Mo3B2 (100)/Rh2S3 (100) interface by r2SCAN+rVV10 with HSE06 band edges (remark: this method failed a lab check: a barrier's change between two metals on one substrate) => barrier height Φ_Bn 0.46 eV, barrier height Φ_Bp 0.68 eV
Nb (110) deposited on baddeleyite-type ZrO2 (001) by r2SCAN+rVV10 with HSE06 band edges => barrier height Φ_Bn 1.03 eV
Ni5Ga3 on F-terminated diamond(001) by r2SCAN with HSE06 band edges (remark: this method failed its lab check) => barrier height Φ_Bn 1.38 eV, barrier height Φ_Bp 3.92 eV
Zr2Rh on top of 4H-SiC (0001) by r2SCAN with HSE06 band edges (remark: this method failed its lab check) => barrier height Φ_Bn 1.17 eV, barrier height Φ_Bp 1.96 eV